Computed values

Crystal  Space group  Functional  Permittivity at 633 nm (ε1)  Permittivity at 633 nm (ε2)
Sr3Mg3Sn8  Immm  r2SCAN meta-GGA  -1.4  16